monoclinic LiAgGaBr5 (space group C2/c)
functional: r²SCAN+rVV10
Ga–Br nearest-neighbor distance: 2.32 angstrom
Li–Br nearest-neighbor distance: 2.56 angstrom
Ag–Br nearest-neighbor distance: 2.58 angstrom

hexagonal La3NiIr2Zn3 (space group P-62m)
functional: r2SCAN
Ni–Zn nearest-neighbor distance: 2.56 angstrom
Ir–Zn nearest-neighbor distance: 2.94 angstrom
La–Ir nearest-neighbor distance: 2.96 angstrom